| Formula | Space group | Case | Functional | Surface energy [J/m2] |
|---|---|---|---|---|
| PtS-type platinum monoxide | - | (101) surface | r²SCAN+rVV10 | 1.42 |
| BiHgBaNa | F4̄3m, #216 | (110) surface, film 5.7 angstroms in thickness | DFT (PBEsol) | 0.39 |
| calcium strontium orthosilicate | P2₁/c, #14 | (101) surface | DFT (r2SCAN) | 0.92 |
| radium carbonate | Pmmn, #59 | (101) surface | r²SCAN+rVV10 | 0.57 |
| YCo3 | R-3m | (0001) surface | DFT (r2SCAN) | 1.55 |
| AlTi₂ | P6₃/mmc, #194 | (112̄0) surface | DFT (r2SCAN) | 2.07 |
| CuPt₂ | P6₃/mmc, #194 | (0001) surface, film 6.6 angstroms in thickness | DFT (r2SCAN) | 1.11 |
| praseodymium trihydride | Imm2, #44 | (011) surface | DFT (r2SCAN) | 0.61 |
| Pt₂LaSrAs₂ | P3̄m1, #164 | (112̄0) surface, film 6.4 angstroms in thickness | DFT (r2SCAN) | 1.15 |
| Hf2Nb2CN2 | Imm2 | (010) surface, 4.5 Å film | PET-OMAD-S (machine-learned potential) | 1.74 |
| Y2O2Te | C2/c | (100) surface | DFT (r2SCAN) | 0.70 |
| Al₂CaSiC₃ | P6₃mc, #186 | (0001) surface | DFT (r2SCAN) | 1.27 |